Calculated properties

CaMg2Rh2 [P4/mbm] | r2SCAN | E$_{hull}$: 41 meV per atom | cohesive energy E$_{c}$: 3.67 eV/atom | DOS(E$_{F}$): 0.27 per eV per atom | unrenormalized Sommerfeld coefficient γ$_{0}$: 3.25 mJ/(mol K²) | crystal density: 5.47 g cm⁻³
GdZn [Pm-3m] | r2SCAN | E$_{hull}$: 0.0 meV per atom | cohesive energy E$_{c}$: 3.09 eV/atom | DOS(E$_{F}$): 0.61 per eV per atom | unrenormalized Sommerfeld coefficient γ$_{0}$: 2.86 mJ/(mol K²) | crystal density: 8.03 g cm⁻³ [lab value: density = 7.923 g/cm³ (CsCl type, powder, 302 K, X-ray diffraction)]
Ti$_{6}$CoIn$_{2}$ [P$\bar{6}$2m] | r2SCAN | E$_{hull}$: 57 meV per atom | cohesive energy E$_{c}$: 4.38 eV/atom | DOS(E$_{F}$): 1.12 per eV per atom | unrenormalized Sommerfeld coefficient γ$_{0}$: 23.76 mJ/(mol K²) | crystal density: 6.02 g cm⁻³
Y$_{3}$Ru$_{2}$Ga$_{3}$ [Cmcm] | r2SCAN | E$_{hull}$: 0.0 meV per atom | cohesive energy E$_{c}$: 4.83 eV/atom | DOS(E$_{F}$): 0.54 per eV per atom | unrenormalized Sommerfeld coefficient γ$_{0}$: 10.24 mJ/(mol K²) | crystal density: 6.95 g cm⁻³
RbPa$_{3}$S$_{6}$ [P2$_{1}$/m] | r2SCAN+rVV10 | E$_{hull}$: 66 meV per atom | cohesive energy E$_{c}$: 5.82 eV/atom | DOS(E$_{F}$): 0.57 per eV per atom | unrenormalized Sommerfeld coefficient γ$_{0}$: 13.5 mJ/(mol K²) | crystal density: 6.26 g cm⁻³ | E$_{form}$ (SOC): -1.832 eV/atom
Mo$_{5}$Pt$_{4}$ [I4/mmm] | r2SCAN | E$_{hull}$: 101 meV per atom | cohesive energy E$_{c}$: 5.86 eV/atom | DOS(E$_{F}$): 0.75 per eV per atom | unrenormalized Sommerfeld coefficient γ$_{0}$: 15.84 mJ/(mol K²) | crystal density: 15.18 g cm⁻³ | E$_{form}$ (SOC): -0.204 eV/atom
Tl2Mn2SnSe6 [C2/m] | r2SCAN+rVV10 | E$_{hull}$: 30 meV per atom | cohesive energy E$_{c}$: 3.44 eV/atom | DOS(E$_{F}$): 0.33 per eV per atom | unrenormalized Sommerfeld coefficient γ$_{0}$: 8.6 mJ/(mol K²) | crystal density: 6.51 g cm⁻³ | E$_{form}$ (SOC): -0.569 eV/atom
Sc4PtZn3 [Pmmm] | r2SCAN | E$_{hull}$: 3 meV per atom | cohesive energy E$_{c}$: 3.93 eV/atom | DOS(E$_{F}$): 0.57 per eV per atom | unrenormalized Sommerfeld coefficient γ$_{0}$: 10.80 mJ/(mol K²) | crystal density: 6.52 g cm⁻³ | E$_{form}$ (SOC): -0.653 eV/atom
Ca$_{2}$EuAsCl$_{3}$ [P4/mmm] | r2SCAN+rVV10 | E$_{hull}$: 22 meV per atom | cohesive energy E$_{c}$: 4.31 eV/atom | DOS(E$_{F}$): 0.019 per eV per atom | unrenormalized Sommerfeld coefficient γ$_{0}$: 0.35 mJ/(mol K²) | crystal density: 3.53 g cm⁻³
La4SbS3 [Pmmm] | r2SCAN+rVV10 | E$_{hull}$: 62 meV per atom | cohesive energy E$_{c}$: 5.79 eV/atom | DOS(E$_{F}$): 0.52 per eV per atom | unrenormalized Sommerfeld coefficient γ$_{0}$: 9.84 mJ/(mol K²) | crystal density: 5.79 g cm⁻³ | E$_{form}$ (SOC): -2.169 eV/atom
Ti2NbCo9 [R-3m] | r2SCAN | E$_{hull}$: 83 meV per atom | cohesive energy E$_{c}$: 4.94 eV/atom | DOS(E$_{F}$): 1.09 per eV per atom | unrenormalized Sommerfeld coefficient γ$_{0}$: 30.7 mJ/(mol K²) | crystal density: 8.09 g cm⁻³
ScFeCo [Imma] | r2SCAN | E$_{hull}$: 0.0 meV per atom | cohesive energy E$_{c}$: 4.75 eV/atom | DOS(E$_{F}$): 0.50 per eV per atom | unrenormalized Sommerfeld coefficient γ$_{0}$: 3.54 mJ/(mol K²) | crystal density: 6.21 g cm⁻³
Sc$_{7}$PS$_{5}$ [Cmcm] | r2SCAN | E$_{hull}$: 23 meV per atom | cohesive energy E$_{c}$: 5.46 eV/atom | DOS(E$_{F}$): 0.47 per eV per atom | unrenormalized Sommerfeld coefficient γ$_{0}$: 14.3 mJ/(mol K²) | crystal density: 3.56 g cm⁻³
LaZn$_{2}$Ge$_{2}$ [P4/nmm] | r2SCAN | E$_{hull}$: 28 meV per atom | cohesive energy E$_{c}$: 3.44 eV/atom | DOS(E$_{F}$): 0.25 per eV per atom | unrenormalized Sommerfeld coefficient γ$_{0}$: 2.90 mJ/(mol K²) | crystal density: 6.93 g cm⁻³
Zr6MoIn [R-3] | r2SCAN | E$_{hull}$: 104 meV per atom | cohesive energy E$_{c}$: 5.34 eV/atom | DOS(E$_{F}$): 0.96 per eV per atom | unrenormalized Sommerfeld coefficient γ$_{0}$: 18.16 mJ/(mol K²) | crystal density: 7.17 g cm⁻³
La8Ir4Pd [C2/m] | r2SCAN | E$_{hull}$: 13 meV per atom | cohesive energy E$_{c}$: 5.65 eV/atom | DOS(E$_{F}$): 0.78 per eV per atom | unrenormalized Sommerfeld coefficient γ$_{0}$: 23.9 mJ/(mol K²) | crystal density: 8.07 g cm⁻³ | E$_{form}$ (SOC): -0.693 eV/atom